In2CoZr6 [#189] was studied in r2SCAN, where its shear modulus equals 52 GPa and its Young's modulus equals 133 GPa.

Na5AuBi2 [Pmm2] was studied in r2SCAN+rVV10, where its shear modulus equals 7.6 GPa and its Young's modulus equals 19.8 GPa.

dolomite-type BaTi(BO3)2 [R-3] was studied in r2SCAN, where its shear modulus equals 47 GPa and its Young's modulus equals 124 GPa.

Ga2Ni6Si [#189] was studied in PBE, where its shear modulus equals 61.7 GPa and its Young's modulus equals 165 GPa.

Within r2SCAN, MnCuGe [P3m1] is found to have a shear modulus of 34.6 GPa and a Young's modulus of 92.7 GPa.

Within r2SCAN, SnAuY [#186] is found to have a shear modulus of 47 GPa and a Young's modulus of 120 GPa.

Within r2SCAN+rVV10, stannite HgCu2SiTe4 is found to have a shear modulus of 24 GPa and a Young's modulus of 63 GPa.

ScGdB4C4 [#83] was studied in r2SCAN, where its shear modulus equals 119 GPa and its Young's modulus equals 294 GPa.

Within r2SCAN+rVV10, UPdBa2O6 [#12] is found to have a shear modulus of 23 GPa and a Young's modulus of 63 GPa.

Within r2SCAN, WPt2 [Immm] is found to have a shear modulus of 148 GPa and a Young's modulus of 384 GPa.

sodium tetrathiotantalate [#161] was studied in PBE, where its shear modulus equals 7.8 GPa and its Young's modulus equals 20 GPa.

rock-salt yttrium arsenide was studied in r2SCAN, where its shear modulus equals 58 GPa and its Young's modulus equals 140 GPa.

Within r2SCAN, lithium aluminum nitride [#224] is found to have a shear modulus of 128 GPa and a Young's modulus of 291 GPa.

UCs4O5 [#87] was studied in r2SCAN+rVV10, where its shear modulus equals 9 GPa and its Young's modulus equals 24 GPa.

SnCdAg2Se4 [#31] (no spin) was studied in r2SCAN+rVV10, where its shear modulus equals 11 GPa and its Young's modulus equals 32 GPa.

yttrium titanium tantalate [#8] was studied in r2SCAN, where its shear modulus equals 68 GPa and its Young's modulus equals 176 GPa.